Calculated properties

DFT-r2SCAN gives Y₅Zn₂Sb (I4/mcm, no. 140) an Y 4d projected DOS at the Fermi level (states/eV per Y atom) of 0.83, a Zn 3d projected DOS at the Fermi level (states/eV per Zn atom) of 0.021, a Sb 5s projected DOS at the Fermi level (states/eV per Sb atom) of 0.009 and a Sb 5p projected DOS at the Fermi level (states/eV per Sb atom) of 0.056.

r2SCAN with HSE06 band edges gives lanthanum at the yttrium position in yttrium thiophosphate (I4₁/acd, no. 142) (Wyckoff 8a (0, 0.25, 0.38), at the chemical potential limit that most favors the defect) a defect formation energy at the valence band maximum (q = 0) of 0.07 eV.